First-principles data

r²SCAN+U gives nickel(II) oxide (space group #194) a magnetisation of 0.00 T and a lead of parallel spins over the best other order of -102 meV per magnetic atom. OFR2 predicts that InAuCo (space group #74) has a calculated band gap of 0.00 eV. r2SCAN predicts that Cu₃Pt₂Ir (space group #47) (on the lattice of CoPt2Cu3) has a density of states within about 0.2 eV of the Fermi level of 0.660 states/eV per atom, a shear modulus (Hill average) of 78.97 GPa, a Young's modulus (Hill average) of 216.5 GPa, a Poisson's ratio (Hill average) of 0.370, a longitudinal speed of sound in a polycrystal of 4.801 km/s and a transverse speed of sound in a polycrystal of 2.177 km/s. CCSD(T) embedded in RPA+ gives Zn migration by the interstitial mechanism in Ga2O3 (β-phase, charge +2) (remark: this method missed its lab check) a migration barrier (along [0 1 0]) of 0.68 eV. r2SCAN predicts that Sn₃Pt₄MnBa₂ (space group #115) has a states at the Fermi level of 0.48 per eV per atom. r2SCAN gives ScMg₂SbO₆ (space group #146) a shear modulus of 98.7 GPa, a Young's modulus of 248 GPa, a Poisson ratio of 0.26, a density of 4.71 g/cm³, a hydrostatic bulk modulus of 172 GPa and a universal anisotropy index of 0.03. HSE06 + SOC gives the HgₓZn₁₋ₓS (x = 0.4375)/MgS₁₋ₓSeₓ (x = 0.75) heterojunction grown on ZnSe(001) an electron barrier from the first layer into the second of 1.369 eV, a calculated first layer's gap of 1.719 eV and a calculated second layer's gap of 3.569 eV. r²SCAN+U gives CaFe2(P2O7)2 (space group P-1) a mean electron effective mass of 32.00 electron masses. r²SCAN+rVV10 gives PaRb₂I₂Cl₄ (space group #139) an energy above hull of 24 meV/atom, a cohesive energy of 3.89 eV/atom, a density of 4.07 g/cm³ and a formation energy with spin-orbit coupling of -2.034 eV/atom. r2SCAN predicts that yttrium(III) sulfide (space group #62) (at 600 K) has a lattice thermal conductivity within one 100 nm grain (a) of 1.4 W/(m K), a lattice thermal conductivity within one 100 nm grain (b) of 2.1 W/(m K) and a lattice thermal conductivity within one 100 nm grain (c) of 1.4 W/(m K). PBEsol predicts that Fe₇Mn (space group #229) has a current weighted mean free path at 300 K of 6.8 nm and a currents spin polarisation towards the majority of -41 %. r2SCAN gives MgPtAl3 (space group Pnma) a field gradient Vzz (Mg) of 1.38 ×10²¹ V/m², a field gradient's asymmetry (Mg) of 0.01, a quadrupole coupling size (Mg) of 6.62 MHz and a highest NQR line (Mg) of 1.99 MHz.